First-principles data

[r2SCAN] monoclinic copper hafnium oxide (Cu₂HfO₅) (P2₁/m): theoretical least direct gap = 0.21 eV
[HSE06] rhombohedral sodium calcium bromide (NaCaBr₃) (R3̄): theoretical least direct gap = 5.79 eV
[HSE06] orthorhombic strontium magnesium hafnium sulfide (Sr₂MgHfS₅) (Cmc2₁): theoretical least direct gap = 2.36 eV, theoretical band gap with spin-orbit coupling = 2.26 eV, theoretical least direct gap with spin-orbit coupling = 2.35 eV
[HSE06] RaPtCl5 (C2/c): theoretical least direct gap = 0.82 eV
[HSE06] ramsdellite titanium dioxide: theoretical least direct gap = 4.28 eV, density = 3.89 g/cm³, energy above competing phases = 62 meV/atom; vs experimental value: density = 3.87 g/cm³ (TiO2-R (ramsdellite)); TiO2 (anatase, I41/amd): smallest direct gap = 3.5 eV
[r2SCAN] ZrNb4O8 (P-6m2): theoretical least direct gap = 1.40 eV
[r2SCAN+rVV10] orthorhombic C₈H₁₂CoN₂O₄S (Pmc2₁): theoretical least direct gap = 1.67 eV
[HSE06] triclinic Sr₆MnIn(BO₃)₆ (P1̄): theoretical least direct gap = 3.02 eV